First-principles data

| formula | space group | functional | result |
|---|---|---|---|
| Ba2Ca2GaSn | P-1 | BEEF-vdW | cell volume (Z = 2) 458.3 Å³ |
| TiCo6Ge6 | P6/mmm, #191 | PBEsol | cell volume 162.9 Å³; number of atoms in the cell 13; volume per atom 12.53 Å³ |